Ga₂InRuMg₂ in #12 by SevenNet-0 (machine-learned potential) => G_H 18.38 GPa, Hill Young's modulus E_H 50.45 GPa, maximum zone-centre vibrational frequency of the computational cell 295.8 1/cm, isotropic Poisson ratio (VRH) 0.373, polycrystalline longitudinal sound velocity 3.900 km/s, shear sound speed (polycrystalline) 1.758 km/s
rock-salt YSe by PET-OMAD-S (machine-learned potential) => G_H 24.12 GPa, Hill Young's modulus E_H 65.51 GPa, c11 201.4 GPa, c12 14.75 GPa, c44 4.93 GPa, maximum zone-centre vibrational frequency of the computational cell 209.5 1/cm
Mg₂Cs₂PAs in #99 by DFT (PBEsol) => G_H 17.47 GPa, Hill Young's modulus E_H 41.35 GPa, c11 62.83 GPa, c12 7.81 GPa, c13 12.58 GPa
ZnCdMg₂O₄ in #166 by DFT (PBEsol) => G_H 74.64 GPa, Hill Young's modulus E_H 193.8 GPa, c11 269.1 GPa, c12 106.6 GPa, c13 98.10 GPa
IBr₃Cl₄ in #6 by PET-OMat-S+D3(BJ) (machine-learned potential) => G_H 4.69 GPa, Hill Young's modulus E_H 12.20 GPa, maximum zone-centre vibrational frequency of the computational cell 327.1 1/cm, energy relative to the composition-weighted average of ICl and BrCl in their Cm forms 7.954 meV/atom, isotropic Poisson ratio (VRH) 0.300
Ga₂Ti₅C₃ in #166 by MACE-MPA-0 (machine-learned potential) => G_H 107.9 GPa, Hill Young's modulus E_H 263.3 GPa, c11 324.2 GPa, c12 98.88 GPa, c13 82.65 GPa, c33 250.4 GPa
Al2GeSe in I-42d by PET-OMAD-S (machine-learned potential) => G_H 27.62 GPa, Hill Young's modulus E_H 71.44 GPa, c11 80.66 GPa, c12 47.96 GPa, c13 43.99 GPa, c33 84.65 GPa
Sn₃Ge₇Si₆ in #160 by MACE-MPA-0 (machine-learned potential) => G_H 32.69 GPa, Hill Young's modulus E_H 84.72 GPa, c11 114.3 GPa, c12 44.59 GPa, c13 43.98 GPa, c33 128.9 GPa
Mg₃Hg₃S₅Te in #156 by DFT (PBEsol) => G_H 14.77 GPa, Hill Young's modulus E_H 40.58 GPa, c11 76.85 GPa, c12 48.33 GPa, c13 38.15 GPa, c33 79.48 GPa
Cd₂BaO₃ in #164 by optPBE-vdW => G_H 29.71 GPa, Hill Young's modulus E_H 80.98 GPa, c11 140.2 GPa, c12 86.91 GPa, c13 70.50 GPa
Ru3ZnSiGe in I4/mmm by MACE-MPA-0 (machine-learned potential) => G_H 89.64 GPa, Hill Young's modulus E_H 235.4 GPa, maximum zone-centre vibrational frequency of the computational cell 293.0 1/cm, isotropic Poisson ratio (VRH) 0.313, polycrystalline longitudinal sound velocity 5.834 km/s, shear sound speed (polycrystalline) 3.043 km/s
AlRuNbMg in #216 by DFT (PBEsol) => G_H 71.98 GPa, Hill Young's modulus E_H 188.6 GPa, c11 217.3 GPa, c12 139.2 GPa, c44 108.3 GPa
Al₆In₄TiHf in #121 by PET-MAD-S 1.6 (machine-learned potential) => G_H 47.10 GPa, Hill Young's modulus E_H 117.9 GPa, c11 145.4 GPa, c12 29.28 GPa, c13 48.94 GPa, c33 174.6 GPa
KCs₃H₄ in #221 by PET-OMAD-S (machine-learned potential) => G_H 7.82 GPa, Hill Young's modulus E_H 19.49 GPa, c11 28.82 GPa, c12 4.81 GPa, c44 5.83 GPa, maximum zone-centre vibrational frequency of the computational cell 641.4 1/cm
In₂AlN₃ in #44 by r2SCAN meta-GGA => G_H 75.28 GPa, Hill Young's modulus E_H 195.3 GPa, isotropic Poisson ratio (VRH) 0.297, empirically estimated Vickers hardness 11.37 GPa, polycrystalline longitudinal sound velocity 6.571 km/s
In4Ga2P5As in P3m1 by PET-MAD-S 1.6 (machine-learned potential) => G_H 34.02 GPa, Hill Young's modulus E_H 87.08 GPa, c11 115.0 GPa, c12 43.54 GPa, c13 35.43 GPa, c33 134.9 GPa
Mg₂Sr₂SiGe in #99 by PET-OMAD-S (machine-learned potential) => G_H 32.07 GPa, Hill Young's modulus E_H 76.40 GPa, c11 91.27 GPa, c12 10.78 GPa, c13 23.96 GPa, c33 71.35 GPa
Fr₃HBrCl in #12 by DFT (PBEsol) => G_H 5.58 GPa, Hill Young's modulus E_H 14.28 GPa, maximum zone-centre vibrational frequency of the computational cell 535.6 1/cm, energy relative to the composition-weighted average of Fr₃HCl₂ and Fr₃HBr₂ in their P-3m1 forms 2.688 meV/atom, isotropic Poisson ratio (VRH) 0.280, polycrystalline longitudinal sound velocity 1.876 km/s
Fe₂SrO₆ in #162 by DFT (PBEsol) => G_H 46.43 GPa, Hill Young's modulus E_H 122.5 GPa, c11 213.2 GPa, c12 98.00 GPa, c13 72.70 GPa, c33 138.1 GPa
Zn₃IrBa in #107 by PET-OMAD-S (machine-learned potential) (remark: doubtful: it relaxed to a cell whose proportions differ from the given one's by over 8%) => G_H 23.56 GPa, Hill Young's modulus E_H 62.56 GPa, c11 99.38 GPa, c12 23.72 GPa, c13 52.86 GPa, c33 93.30 GPa
CsCaCO3F in P-6m2 by DFT (PBEsol) => G_H 20.82 GPa, Hill Young's modulus E_H 55.31 GPa, c11 83.01 GPa, c12 35.64 GPa, c13 39.31 GPa
Al₂Au₂SSe₃ in #5 by DFT (PBEsol) => G_H 13.66 GPa, Hill Young's modulus E_H 36.83 GPa, isotropic Poisson ratio (VRH) 0.348, polycrystalline longitudinal sound velocity 2.968 km/s, shear sound speed (polycrystalline) 1.434 km/s
AlRe₂V₃ in #123 by PET-OMat-S (machine-learned potential) => G_H 99.68 GPa, Hill Young's modulus E_H 258.5 GPa, c11 352.9 GPa, c12 153.7 GPa, c13 157.8 GPa, c33 275.6 GPa
In₂AsSb in #26 by PET-OMat-S (machine-learned potential) => G_H 22.16 GPa, Hill Young's modulus E_H 56.74 GPa, isotropic Poisson ratio (VRH) 0.280, empirically estimated Vickers hardness 3.346 GPa, polycrystalline longitudinal sound velocity 3.680 km/s, shear sound speed (polycrystalline) 2.034 km/s